Simulation summary

At the r²SCAN level, sillimanite (Al2SiO5) [Pnma] shows a shear modulus of 94 GPa and a Young's modulus of elasticity of 239 GPa. When Al2SiO5 (Pnma) is measured, the shear modulus is 91.5 GPa (sillimanite, 298 K, Voigt-Reuss-Hill average) and the Young's modulus is 235.9 GPa (sillimanite). According to r²SCAN, InPd$_{2}$Hf$_{2}$Sb [I$\bar{4}$2d, No. 122] has an in-plane electron effective mass m*$_{ab}$ of 0.53 m_e and an electron effective mass along c of 0.61 m_e. At the r²SCAN+rVV10 level, Nb$_{6}$AcCl$_{18}$ [R$\bar{3}$, No. 148] shows an n-type DOS effective mass of 11 m_e, a conduction band effective density of states N$_{c}$ at room temperature of 8.8e+20 cm^-3, an energy separation to the next conduction band of the same spin of 0.92 eV, an energy separation to the opposite-spin conduction band minimum of 0.78 eV, a hole effective mass of 21 m_e and a valence band DOS mass of 4.6 m_e. According to r²SCAN+U, UCs$_{4}$Cl$_{7}$ [C2/m, No. 12] has a calculated E$_{g}$^dir of 2.17 eV and a calculated band gap in the presence of spin-orbit coupling of 1.89 eV. According to r²SCAN + SOC, electrons in the conduction band of CaO$_{2}$ [C2/c, No. 15] has a S (300 K, doping 1e+18 cm⁻³) of -775 uV/K, a S (300 K, doping 1e+19 cm⁻³) of -577 uV/K, a S (300 K, doping 1e+20 cm⁻³) of -379 uV/K and a S (300 K, doping 1e+21 cm⁻³) of -186 uV/K. According to r²SCAN, AlPdPt$_{2}$(001) surface [Fmmm, No. 69] (a half layer of PtPd termination above PtAl) has a scalar surface stress ½ Tr f (positive if tensile) of 1.1 N/m. According to r²SCAN, Al$_{3}$AuY [Pnma, No. 62] has an Y-site V$_{zz}$ of 4.01 ×10²¹ V/m² and a quadrupole asymmetry parameter for yttrium of 0.36. At the HSE06 level, the Al$_{\mathrm{Ni}}$ defect in NiRhLaP$_{2}$ [Cmme, No. 67] (sublattice concentration 1/6) shows an electronic density of states near the Fermi level (within about 0.4 eV) of 0.430 states/eV per atom. At the r²SCAN+rVV10 level, AgY$_{2}$Se [Cmcm, No. 63] shows a ΔE$_{f}$ of -1.19 eV/atom. According to r²SCAN+rVV10, ScBi$_{2}$Na$_{3}$Te$_{6}$ [C2/m, No. 12] has a magnitude of the Sc quadrupole coupling constant of 0.476 MHz and a highest Sc NQR frequency of 0.097 MHz. At the r²SCAN level, Sr3Ta2Si2N8 [Pca21] shows a ΔE$_{f}$ of -1.35 eV/atom. At the r²SCAN+U+rVV10 level, Ta$_{2}$CuO$_{6}$(210) surface [P4$_{2}$/mnm, No. 136] (remark: may be polar) shows an E$_{surf}$ of 1.46 J m-2.